DFT results

crystal	symmetry	case	theory	result
nickel metavanadate	C2/m, monoclinic	-	r2SCAN+U	electric field gradient Vzz at Ni -7.90 ×10²¹ V/m²; Ni quadrupolar asymmetry parameter ηQ 0.06; Ni quadrupolar coupling constant CQ (absolute value) 31.0 MHz; highest pure quadrupole resonance frequency of nickel 15.5 MHz; electric field gradient Vzz at V 5.64 ×10²¹ V/m²; V quadrupolar asymmetry parameter ηQ 0.29
Be2CdSe3	Fdd2, orthorhombic	beryllium interstitial	r2SCAN with HSE06 band edges	0–0 transition energy for hole capture starting from charge state +1 2.39 eV; structural relaxation energy after a defect of charge +1 captures a hole 0.98 eV; ⟨ħω⟩ (h⁺ capture, initial q = +1) 30 meV; lower bound to the Huang-Rhys S factor for hole capture at a centre in charge state +1 32.8; classical hole capture barrier from the configuration coordinate diagram (initial charge +1) 0.51 eV; PL peak position for radiative hole capture by the +1 charge state 1.42 eV
brownmillerite barium indate	-	-	DFT-r2SCAN	C44 41.1 GPa; C55 43.4 GPa; C66 47.2 GPa
GeSbTe3	R-3, rhombohedral	-	r2SCAN+rVV10	root-mean-square displacement of Ge along one axis at 298 K 0.132 Å; root-mean-square displacement of Sb along one axis at 298 K 0.146 Å; root-mean-square displacement of Te along one axis at 298 K 0.139 Å